{"formula": "Ga2In2PSb3", "sg": "R3m", "xc": "MACE-MPA-0 (machine-learned potential)", "unit cell volume (hexagonal axes) [Å³]": 730.5, "number of atoms in the cell": 24}